Computed values

- Ga4ZnPt2 [R-3m]: r2SCAN energy above hull 62 meV/atom, cohesive energy 3.94 eV/atom, states at Fermi level 0.42 per eV per atom, unenhanced Sommerfeld coefficient 7.00 mJ/(mol K²), density 9.81 g/cm³, formation energy with spin-orbit coupling -0.470 eV/atom
- TiRhGa5 [P4/mmm]: r2SCAN energy above hull 19 meV/atom, cohesive energy 3.93 eV/atom, states at Fermi level 0.35 per eV per atom, unenhanced Sommerfeld coefficient 5.74 mJ/(mol K²), density 7.43 g/cm³